With rVV10, we obtain for C$_{7}$NH$_{3}$Se (space group P1, #1) a cell volume of 281.0 Å³, a number of formula units Z of 2 and a volume per atom of 11.71 Å³. Calculations on Ag$_{2}$Ca (space group Imma, #74) with r2SCAN+D3(BJ)-ATM yield a cell volume of 271.8 Å³ and a number of formula units Z of 4. With BEEF-vdW, we obtain for Ta$_{2}$CuLiS$_{4}$ (space group R-3m, #166) a cell volume (hexagonal axes) of 407.3 Å³ and a number of formula units Z of 3. Calculations on MnGe$_{2}$O$_{5}$ (space group P-1, #2) with PBEsol (remark: not the ground state) yield a cell volume (16 atoms) of 170.4 Å³ and a volume per atom of 10.65 Å³.